Computed values

We ran HSE06 on Dy2O2Te (I4/mmm) and found that its Seebeck coefficient Sa of the undoped material at 900 K is 539 uV/K and its Seebeck coefficient along c at zero doping and T = 900 K is 1029 uV/K.
We ran r2SCAN+SOC on Ag2MgSnS4 (P-42m) (remark: The undoped crystal's own electrons and holes change the coefficient by 10 μV/K or more up to 10¹⁹ per cm³ at 900 K, and the second set's often at heavier doping and lower temperature too. Those values hang on the gap, and on giving electrons and holes the same relaxation time. r2SCAN usually makes a gap too narrow. HSE06 gives these bands a gap of 1.58 eV) and found that its Seebeck coefficient S of the undoped material at 600 K is -581 uV/K and its Seebeck coefficient S of the undoped material at 900 K is -408 uV/K.
When Bi4Te5Se (C2/m) is calculated with r2SCAN+SOC (remark: The undoped crystal's own electrons and holes change the coefficient by 10 μV/K or more up to 10²¹ per cm³ at 300 K, up to 10²¹ at 600 K and up to 10²¹ at 900 K, and the second set's often at heavier doping and lower temperature too. Those values, of which some even have their sign reversed, hang on the overlap, and on giving electrons and holes the same relaxation time. r2SCAN can close a real gap. HSE06 gives these bands no gap), the intrinsic Seebeck coefficient along the direction of highest electrical conductivity at 300 K is -19 uV/K, the intrinsic Seebeck coefficient along the direction of highest electrical conductivity at 600 K is -32 uV/K, the intrinsic Seebeck coefficient along the direction of highest electrical conductivity at 900 K is -49 uV/K, the intrinsic S at T = 300 K along the principal axis with the second-largest σ is -16 uV/K, the intrinsic S at T = 600 K along the principal axis with the second-largest σ is -35 uV/K and the intrinsic S at T = 900 K along the principal axis with the second-largest σ is -59 uV/K.
When Ba2GaSbO (P21/m) is calculated with r2SCAN+SOC (remark: The undoped crystal's own electrons and holes change the coefficient by 10 μV/K or more up to 10¹⁹ per cm³ at 600 K and up to 10²⁰ at 900 K, and the second set's often at heavier doping and lower temperature too. Those values, of which some even have their sign reversed, hang on the gap, and on giving electrons and holes the same relaxation time. r2SCAN usually makes a gap too narrow. HSE06 gives these bands a gap of 0.51 eV), the intrinsic Seebeck coefficient along the direction of highest electrical conductivity at 300 K is -268 uV/K, the intrinsic Seebeck coefficient along the direction of highest electrical conductivity at 600 K is -181 uV/K, the intrinsic Seebeck coefficient along the direction of highest electrical conductivity at 900 K is -145 uV/K, the intrinsic S at T = 300 K along the principal axis with the second-largest σ is -342 uV/K, the intrinsic S at T = 600 K along the principal axis with the second-largest σ is -156 uV/K and the intrinsic S at T = 900 K along the principal axis with the second-largest σ is -99 uV/K.
When Ag2HgGeTe4 (I-4) is calculated with HSE06+SOC, the Seebeck coefficient Sa of the undoped material at 300 K is -431 uV/K, the Seebeck coefficient Sa of the undoped material at 600 K is -209 uV/K, the Seebeck coefficient Sa of the undoped material at 900 K is -137 uV/K, the Seebeck coefficient along c at zero doping and T = 300 K is -412 uV/K, the Seebeck coefficient along c at zero doping and T = 600 K is -197 uV/K and the Seebeck coefficient along c at zero doping and T = 900 K is -106 uV/K.
When Cu2HgGeTe2Se2 (C2) is calculated with r2SCAN+SOC (remark: The undoped crystal's own electrons and holes change the coefficient by 10 μV/K or more up to 10¹⁹ per cm³ at 300 K, up to 10²⁰ at 600 K and up to 10²⁰ at 900 K, and the second set's often at heavier doping and lower temperature too. Those values, of which some even have their sign reversed, hang on the overlap, and on giving electrons and holes the same relaxation time. r2SCAN can close a real gap. HSE06 gives these bands a gap of 0.34 eV), the intrinsic Seebeck coefficient along the direction of highest electrical conductivity at 300 K is -23 uV/K, the intrinsic Seebeck coefficient along the direction of highest electrical conductivity at 600 K is -55 uV/K, the intrinsic Seebeck coefficient along the direction of highest electrical conductivity at 900 K is -67 uV/K, the intrinsic S at T = 300 K along the principal axis with the second-largest σ is -75 uV/K, the intrinsic S at T = 600 K along the principal axis with the second-largest σ is -75 uV/K and the intrinsic S at T = 900 K along the principal axis with the second-largest σ is -68 uV/K.
We ran HSE06+SOC on AgGa5Se4S4 (P-42m) and found that its Seebeck coefficient Sa of the undoped material at 900 K is -296 uV/K and its Seebeck coefficient along c at zero doping and T = 900 K is -899 uV/K.
We ran r2SCAN+SOC on Ge2TeSe (Pmc21) (remark: The undoped crystal's own electrons and holes change the coefficient by 10 μV/K or more up to 10¹⁹ per cm³ at 600 K and up to 10²⁰ at 900 K, and the second set's often at heavier doping and lower temperature too. Those values hang on the gap, and on giving electrons and holes the same relaxation time. r2SCAN usually makes a gap too narrow. HSE06 gives these bands a gap of 0.36 eV) and found that its Seebeck coefficient along c at zero doping and T = 300 K is 155 uV/K, its Seebeck coefficient along c at zero doping and T = 600 K is -21 uV/K and its Seebeck coefficient along c at zero doping and T = 900 K is -59 uV/K.